- fluorine (space group Cmce): rVV10 (remark: doubtful: it relaxed to a cell whose proportions differ from the given one's by over 8%) lowest Γ-point phonon frequency excluding acoustic modes (imaginary reported as negative) 41.67 cm⁻¹
- Sc4SnS3 (space group Cmmm): HSE06 DOS near EF (about ±0.4 eV) 0.349 states/eV per atom
- Au6InGa (space group P4/mmm): r2SCAN number of electrons in occupied 5d states per Au atom 9.7, mean energy of the filled gold 5d states measured from the Fermi level -4.75 eV, number of electrons in occupied 5s states per In atom 1.3, mean energy of the filled indium 5s states measured from the Fermi level -6.34 eV, number of electrons in occupied 5p states per In atom 2.4, mean energy of the filled indium 5p states measured from the Fermi level -4.32 eV
- SrLa2Cu (space group P4mm), on the lattice of SrLa2Ag: SG4 theoretical Eg 0.00 eV